According to r²SCAN+rVV10, RbZn4P3 (space group P4/mmm) has a total magnetic moment per formula unit of 0.00 μB. At the r2SCAN meta-GGA level, BiK2Pt2 (space group Immm, #71) shows a total magnetic moment per formula unit of 0.00 μB. According to r2SCAN meta-GGA, CoFeHf2Sb2 (space group P-4m2, #115) has a total magnetic moment per formula unit of 0.00 μB. According to r2SCAN meta-GGA, Ac2O9Ti3 (space group P4/mmm, #123) has a total magnetic moment per formula unit of 0.00 μB. According to r2SCAN meta-GGA, In3Sb2Sn3 (space group P-4m2, #115) has a total magnetic moment per formula unit of 0.00 μB. At the r2SCAN meta-GGA level, MnRh9W2 (space group P4/mmm, #123) shows a total magnetic moment per formula unit of 3.86 μB. At the r2SCAN meta-GGA level, B3Fe5Mn (space group P-1, #2) shows a total magnetic moment per formula unit of 14.28 μB. According to r2SCAN meta-GGA, TaPd (space group P4/nmm) has a total magnetic moment per formula unit of 0.00 μB. According to r2SCAN meta-GGA, BaLa2Mo2O3N4 (space group I4/mmm) has a total magnetic moment per formula unit of 0.00 μB. According to r2SCAN meta-GGA, Tb2SnS5 (space group Pbam) (remark: 4f moments left out) has a total magnetic moment per formula unit of 0.00 μB. At the r²SCAN+rVV10 level, Sr2Fe2OS2F2 (space group I4/mmm) (remark: other calculations of this phase find no net moment) shows a total magnetic moment per formula unit of 8.00 μB. At the r²SCAN+U+rVV10 level, Cl9MnNi2Tl3 (space group R-3m, #166) shows a total magnetic moment per formula unit of 0.00 μB. At the DFT (PBEsol) level, TlFeCl6 (space group R-3) (remark: other calculations of this phase find no net moment) shows a total magnetic moment per formula unit of 5.00 μB. At the r2SCAN meta-GGA level, B3O5Rb (space group P41, #76) shows a total magnetic moment per formula unit of 0.00 μB. At the r2SCAN meta-GGA level, FeMoO9Sr3W (space group P4mm, #99) shows a total magnetic moment per formula unit of 0.00 μB. At the r2SCAN meta-GGA level, AlLi3O5Si (space group Pna21, #33) shows a total magnetic moment per formula unit of 0.00 μB. According to r2SCAN meta-GGA, CoGe2Zr3 (space group Pnma, #62) has a total magnetic moment per formula unit of 0.00 μB. At the r2SCAN meta-GGA level, GeO4Ti (space group I41md, #109) shows a total magnetic moment per formula unit of 0.00 μB. According to r2SCAN meta-GGA, BaNaNb2O6 (space group P4/mmm, #123) has a total magnetic moment per formula unit of 0.00 μB. According to r2SCAN meta-GGA, Cr3GeC (space group Cmcm) has a total magnetic moment per formula unit of 0.00 μB. According to BLYP, BaHO2V (space group P4/mmm, #123) (remark: other calculations of this phase find no net moment) has a total magnetic moment per formula unit of 2.00 μB. According to r2SCAN meta-GGA, Li3PuSb2 (space group P-3m1, #164) has a total magnetic moment per formula unit of 0.00 μB. At the r2SCAN meta-GGA level, Ba5Bi2O2 (space group Ima2) shows a total magnetic moment per formula unit of 0.00 μB. At the HSE06 hybrid DFT level, Bi2ClGdO4 (space group P4/mmm, #123) (remark: other calculations of this phase find no net moment) shows a total magnetic moment per formula unit of 7.00 μB.